Simulation summary

crystal & space group & functional & remark & result \\
\hline
V3Se4 & C2/m & DFT-r2SCAN & not the ground state; doubtful: it relaxed to a cell whose proportions differ from the given one's by over 8% & unit-cell volume 276.3 Å³; number of atoms in the cell 14 \\
Zr2Co2Pd & Immm & DFT-r2SCAN & - & unit cell volume 158.8 Å³; number of atoms in the cell 10 \\
Cs12SiTe3F10 & Im-3m & DFT-HSE06 & - & conventional cell volume 1648 Å³; number of atoms in the cell 52 \\
rutile IrO2 & - & DFT (LDA) & - & unit-cell volume 61.77 Å³; number of formula units Z 2 \\